DFT results

[r2SCAN] Cr4Mo5 [#139] (remark: The state that began with all its spins parallel has lost its moments, and lies 208 meV per spin above this order in r2SCAN, which is far less than parallel spins do in the model. So its spins don't follow the model, and none of these values can be relied on): antiferromagnetic-to-paramagnetic transition temperature = 1850 K, magnetic transition temperature from mean-field theory (MFT) = 2610 K, TCW = -2250 K, bandwidth of the spin-wave dispersion = 920 meV
[r2SCAN+rVV10] CrPS3 [#62]: antiferromagnetic-to-paramagnetic transition temperature = 52 K, magnetic transition temperature from mean-field theory (MFT) = 307 K, TCW = -307 K, bandwidth of the spin-wave dispersion = 51 meV, maximum magnon velocity = 13 km s⁻¹, smallest spin wave velocity = 4.5 km s⁻¹
[r2SCAN] CrGeON [#26]: antiferromagnetic-to-paramagnetic transition temperature = 926 K, magnetic transition temperature from mean-field theory (MFT) = 2080 K, TCW = -2390 K, bandwidth of the spin-wave dispersion = 284 meV, maximum magnon velocity = 90 km s⁻¹
[r2SCAN] AlAuV2 [#139] (remark: The state that began with all its spins parallel has lost its moments, and lies 153 meV per spin above this order in r2SCAN, which is far less than parallel spins do in the model. So its spins don't follow the model, and none of these values can be relied on): antiferromagnetic-to-paramagnetic transition temperature = 892 K, magnetic transition temperature from mean-field theory (MFT) = 1430 K, TCW = -1720 K, bandwidth of the spin-wave dispersion = 488 meV, maximum magnon velocity = 140 km s⁻¹
[r2SCAN+U] VNa4O4 [#2]: antiferromagnetic-to-paramagnetic transition temperature = 3.4 K, magnetic transition temperature from mean-field theory (MFT) = 4.9 K, TCW = -3.3 K, bandwidth of the spin-wave dispersion = 3.0 meV, maximum magnon velocity = 1.3 km s⁻¹, smallest spin wave velocity = 0.74 km s⁻¹
[r2SCAN+U] Ca2CrNb2O8 [P-1]: antiferromagnetic-to-paramagnetic transition temperature = 7.1 K, magnetic transition temperature from mean-field theory (MFT) = 65 K, TCW = -69 K, bandwidth of the spin-wave dispersion = 5.7 meV, maximum magnon velocity = 2.2 km s⁻¹
[r2SCAN+U] YFeF6 [R-3]: antiferromagnetic-to-paramagnetic transition temperature = 4.7 K, magnetic transition temperature from mean-field theory (MFT) = 6.0 K, TCW = -7.3 K, bandwidth of the spin-wave dispersion = 0.69 meV, maximum magnon velocity = 0.50 km s⁻¹
[r2SCAN] FeSc3 [#63]: antiferromagnetic-to-paramagnetic transition temperature = 608 K, magnetic transition temperature from mean-field theory (MFT) = 790 K, smallest spin wave velocity = 45 km s⁻¹
[r2SCAN+rVV10] SnAgNa2Cl8 [#2]: antiferromagnetic-to-paramagnetic transition temperature = 23 K, magnetic transition temperature from mean-field theory (MFT) = 33 K, TCW = -34 K, bandwidth of the spin-wave dispersion = 17 meV, maximum magnon velocity = 16 km s⁻¹, smallest spin wave velocity = 4.4 km s⁻¹
[r2SCAN] RhLiK3O4 [#15]: antiferromagnetic-to-paramagnetic transition temperature = 6.5 K, magnetic transition temperature from mean-field theory (MFT) = 8.4 K, TCW = 0.13 K, bandwidth of the spin-wave dispersion = 1.8 meV, maximum magnon velocity = 0.60 km s⁻¹, smallest spin wave velocity = 0.44 km s⁻¹
[r2SCAN+U] MnYTeO6 [#15]: antiferromagnetic-to-paramagnetic transition temperature = 3.7 K, magnetic transition temperature from mean-field theory (MFT) = 7.1 K, TCW = 1.4 K
[r2SCAN] Ga2Ti4Zr [#65] (remark: The state that began with all its spins parallel has lost its moments, and lies 21 meV per spin above this order in r2SCAN, which is far less than parallel spins do in the model. So its spins don't follow the model, and none of these values can be relied on): antiferromagnetic-to-paramagnetic transition temperature = 249 K, magnetic transition temperature from mean-field theory (MFT) = 397 K, bandwidth of the spin-wave dispersion = 430 meV, maximum magnon velocity = 53 km s⁻¹, smallest spin wave velocity = 41 km s⁻¹
[r2SCAN+U] NiZnF4 [#2]: antiferromagnetic-to-paramagnetic transition temperature = 6.8 K, magnetic transition temperature from mean-field theory (MFT) = 16 K, TCW = -18 K, bandwidth of the spin-wave dispersion = 4.5 meV, maximum magnon velocity = 2.2 km s⁻¹, smallest spin wave velocity = 0.48 km s⁻¹
[r2SCAN] CuCrGeS4 [Imma]: antiferromagnetic-to-paramagnetic transition temperature = 96 K, magnetic transition temperature from mean-field theory (MFT) = 142 K, TCW = -57 K, bandwidth of the spin-wave dispersion = 38 meV, maximum magnon velocity = 13 km s⁻¹, smallest spin wave velocity = 4.1 km s⁻¹
[r2SCAN+U] CoF2 (cobalt fluoride) [#205]: antiferromagnetic-to-paramagnetic transition temperature = 10 K, magnetic transition temperature from mean-field theory (MFT) = 29 K, TCW = -85 K, bandwidth of the spin-wave dispersion = 9.7 meV; vs experiment: CoF2 (P42/mnm): Néel temperature = 37.7 K (specific heat anomaly); CoF2 (rutile, P42/mnm): Curie-Weiss temperature = -50 K (Curie-Weiss fit above about 50 K)
[r2SCAN+U] Ra2CoMoO6 [Fm-3m]: antiferromagnetic-to-paramagnetic transition temperature = 20 K, magnetic transition temperature from mean-field theory (MFT) = 27 K, TCW = -30 K, bandwidth of the spin-wave dispersion = 5.0 meV
[r2SCAN] TaFeMg2O6 [#11]: antiferromagnetic-to-paramagnetic transition temperature = 164 K, magnetic transition temperature from mean-field theory (MFT) = 340 K, TCW = -328 K, bandwidth of the spin-wave dispersion = 38 meV, maximum magnon velocity = 20 km s⁻¹, smallest spin wave velocity = 8.5 km s⁻¹
[r2SCAN+U] K2VO(P2O7) [P4bm]: antiferromagnetic-to-paramagnetic transition temperature = 0.83 K, magnetic transition temperature from mean-field theory (MFT) = 2.2 K, TCW = -2.8 K, bandwidth of the spin-wave dispersion = 1.2 meV, maximum magnon velocity = 0.72 km s⁻¹
[r2SCAN+U] V4O7F5 [#1]: antiferromagnetic-to-paramagnetic transition temperature = 2.1 K, magnetic transition temperature from mean-field theory (MFT) = 3.3 K, TCW = -1.1 K, bandwidth of the spin-wave dispersion = 2.0 meV, maximum magnon velocity = 1.3 km s⁻¹, smallest spin wave velocity = 0.36 km s⁻¹